When Fe1 Ga1 Mn2 O5 (P6$_3$/mmc, hexagonal) is calculated with PBE+U, the unit cell volume is 219.1 Å³ and the number of atoms in the cell is 18.
We ran SCAN on hexagonal close-packed nickel and found that its unit cell volume (2 atoms) is 20.79 Å³.